First-principles data

r2SCAN+rVV10 run on Pnma Cr3C2(100)/P63/mmc CuScO2(11-20) stack finished: shortest distance across = 1.89 Å, interface dipole = 1.58 eV